Q: What does DFT-r2SCAN give for WSrBa2O6 [P21/c, no. 14]?
A: The energy above hull is 0.0 meV/atom, the cohesive energy is 6.08 eV/atom, the density is 6.73 g/cm³ and the formation energy with spin-orbit coupling is -2.990 eV/atom.

Q: What does DFT-r2SCAN give for BiMg2O2(AsO4) [Cmcm]?
A: The energy above hull is 12 meV/atom, the cohesive energy is 4.64 eV/atom, the density is 5.44 g/cm³ and the formation energy with spin-orbit coupling is -2.036 eV/atom.

Task: estimate the r2SCAN+rVV10 result for CsUIrS3 [Cmcm].
Answer: energy above hull 96 meV/atom, cohesive energy 5.23 eV/atom, density 7.43 g/cm³ and formation energy with spin-orbit coupling -1.307 eV/atom

Q: What does r2SCAN+rVV10 give for InHgSBr [P3m1, no. 156]?
A: The energy above hull is 68 meV/atom, the cohesive energy is 2.58 eV/atom, the density is 6.32 g/cm³ and the formation energy with spin-orbit coupling is -0.591 eV/atom.

Q: What does r2SCAN+U give for VFeF6 [R-3, no. 148]?
A: The energy above hull is 1 meV/atom and the density is 3.66 g/cm³.

Task: estimate the r2SCAN+rVV10 result for InYPbCl6 [P-31c, no. 163].
Answer: energy above hull 55 meV/atom, cohesive energy 3.87 eV/atom, density 3.59 g/cm³ and formation energy with spin-orbit coupling -1.832 eV/atom

Q: What does r2SCAN+rVV10 give for C8H6FNO [P21, no. 4]?
A: The energy above hull is 248 meV/atom, the cohesive energy is 5.23 eV/atom and the density is 1.54 g/cm³.

Task: estimate the r2SCAN+U result for CrTiMoO6 [P42nm].
Answer: energy above hull 10 meV/atom and density 5.11 g/cm³

Q: What does r2SCAN+rVV10 give for C13H11N7O3 [P2/c, no. 13]?
A: The energy above hull is 212 meV/atom, the cohesive energy is 5.12 eV/atom and the density is 1.56 g/cm³.

Task: estimate the r2SCAN+U result for Pt2NiF8 [C2/m, no. 12].
Answer: energy above hull 111 meV/atom, density 7.17 g/cm³ and formation energy with spin-orbit coupling -1.589 eV/atom

Task: estimate the r2SCAN+rVV10 result for TlY2CuTe4 [Cmcm].
Answer: energy above hull 11 meV/atom, cohesive energy 4.30 eV/atom, density 6.51 g/cm³ and formation energy with spin-orbit coupling -1.124 eV/atom

Q: What does r2SCAN+U give for Pu2AcK3O9 [C2, no. 5]?
A: The energy above hull is 71 meV/atom and the density is 6.40 g/cm³.

Q: What does r2SCAN+rVV10 give for C14H14F6N2O6S2 [P-1, no. 2]?
A: The energy above hull is 247 meV/atom, the cohesive energy is 4.72 eV/atom and the density is 1.81 g/cm³.

Q: What does DFT-r2SCAN give for CdAg2SiS4 [I-42m, no. 121]?
A: The energy above hull is 14 meV/atom, the cohesive energy is 3.47 eV/atom and the density is 4.51 g/cm³.

Q: What does r2SCAN+rVV10 give for C7H16N2O9 [P21212, no. 18]?
A: The energy above hull is 110 meV/atom, the cohesive energy is 4.46 eV/atom and the density is 1.57 g/cm³.

Task: estimate the r2SCAN+U result for V2GaO6 [Cm, no. 8].
Answer: energy above hull 79 meV/atom and density 3.97 g/cm³

Q: What does DFT-r2SCAN give for Sr3In2(PO4)4 [P21/c]?
A: The energy above hull is 0.0 meV/atom, the cohesive energy is 5.50 eV/atom and the density is 4.28 g/cm³.

Q: What does DFT-r2SCAN give for Sc3C2Br [P63/mmc, no. 194]?
A: The energy above hull is 0.0 meV/atom, the cohesive energy is 5.84 eV/atom and the density is 4.20 g/cm³.

Q: What does r2SCAN+U give for Ba2Ag2CuMgF14 [P-1]?
A: The energy above hull is 53 meV/atom and the density is 5.13 g/cm³.

Q: What does r2SCAN+U give for MnSrF4 [Cmc21, no. 36]?
A: The energy above hull is 39 meV/atom and the density is 4.12 g/cm³.

Q: What does DFT-r2SCAN give for NpLa3O6Cl3 [P63/m, no. 176]?
A: The energy above hull is 0.0 meV/atom, the cohesive energy is 6.21 eV/atom, the density is 6.43 g/cm³ and the formation energy with spin-orbit coupling is -3.380 eV/atom.

Task: estimate the DFT-r2SCAN result for lithium tetramolybdate [P-1, no. 2].
Answer: energy above hull 9 meV/atom, cohesive energy 5.45 eV/atom and density 4.00 g/cm³

Task: estimate the r2SCAN+U result for Mg6FeVO8 [Cmmm].
Answer: energy above hull 64 meV/atom and density 4.13 g/cm³

Q: What does r2SCAN+rVV10 give for ULaSe4 [C2/m, no. 12]?
A: The energy above hull is 151 meV/atom, the cohesive energy is 5.16 eV/atom, the density is 6.14 g/cm³ and the formation energy with spin-orbit coupling is -1.668 eV/atom.

Q: What does r2SCAN+rVV10 give for Ga4CaSe7 [Pmn21, no. 31]?
A: The energy above hull is 56 meV/atom, the cohesive energy is 3.69 eV/atom and the density is 4.55 g/cm³.

Task: estimate the DFT-r2SCAN result for Nb2SnMg2O8 [C2/c, no. 15].
Answer: energy above hull 93 meV/atom, cohesive energy 5.91 eV/atom, density 4.93 g/cm³ and formation energy with spin-orbit coupling -2.656 eV/atom

Task: estimate the DFT-r2SCAN result for Ca2CuFeO3S [P4/nmm].
Answer: energy above hull 15 meV/atom, cohesive energy 5.14 eV/atom and density 4.30 g/cm³

Q: What does DFT-r2SCAN give for Tl2P2S6 [Immm, no. 71]?
A: The energy above hull is 0.0 meV/atom, the cohesive energy is 3.29 eV/atom, the density is 4.30 g/cm³ and the formation energy with spin-orbit coupling is -0.387 eV/atom.

Task: estimate the DFT-r2SCAN result for ZnTlLiS2 [I-4m2, no. 119].
Answer: energy above hull 36 meV/atom, cohesive energy 3.15 eV/atom, density 5.46 g/cm³ and formation energy with spin-orbit coupling -0.907 eV/atom

Task: estimate the r2SCAN+rVV10 result for NpSr2Rb3Te6 [C2/m, no. 12].
Answer: energy above hull 67 meV/atom, cohesive energy 3.63 eV/atom and density 4.97 g/cm³

Task: estimate the r2SCAN+rVV10 result for PuKTeSe [R3m, no. 160].
Answer: energy above hull 11 meV/atom, cohesive energy 4.09 eV/atom, density 6.13 g/cm³ and formation energy with spin-orbit coupling -1.613 eV/atom

Task: estimate the DFT-r2SCAN result for LaYAs2O8 [I-4, no. 82].
Answer: energy above hull 24 meV/atom, cohesive energy 5.63 eV/atom and density 5.60 g/cm³